Calculated properties

## GaLaBa2S5 [Cmc2_1]
r²SCAN+rVV10 results
electron effective mass m*: 0.38 m_0

## TaSn2FeO8 [Immm]
DFT (r2SCAN) results
remark: not the ground state; doubtful
electron effective mass m*: 4.31 m_0

## C14H14N4S2 [P2_1/c]
r²SCAN+rVV10 results
electron effective mass m*: 1.70 m_0

## Pb2RbBr5 [I4/mcm]
r²SCAN+rVV10 results
electron effective mass m*: 0.54 m_0

## rock-salt MgS
DFT (LDA) results
electron effective mass m*: 0.34 m_0

## BiLaLiH [P4/nmm]
DFT (r2SCAN) results
electron effective mass m*: 0.48 m_0

## Ti3WN6 [Cmc21], on the lattice of Zr3WN6
DFT (PBEsol) results
electron effective mass m*: 1.15 m_0

## C17H22O5S [P1], at 6 GPa
rVV10 results
remark: doubtful
electron effective mass m*: 9.15 m_0

## BiSnTaO6 [P-31c]
DFT (r2SCAN) results
electron effective mass m*: 0.48 m_0

## MnNaCs2O4 [P2_1/m]
r²SCAN+U results
electron effective mass m*: 13.00 m_0

## Pr2Ti2O5S2 [I4/mmm]
DFT (r2SCAN) results
electron effective mass m*: 0.93 m_0

## ordered Hg0.5Zn0.5Te [Pmc2_1]
r²SCAN+rVV10 results
electron effective mass m*: 0.06 m_0

## Tb2LaTl3Te6 [C2/m]
r²SCAN+rVV10 results
electron effective mass m*: 0.68 m_0

## U2BaCs2Se7 [I4/mmm]
r²SCAN+rVV10 results
electron effective mass m*: 5.50 m_0

## SrLaMgTaO6 [F-43m]
DFT (r2SCAN) results
electron effective mass m*: 6.70 m_0

## GaInS3 [P6_1]
GAM results
electron effective mass m*: 0.27 m_0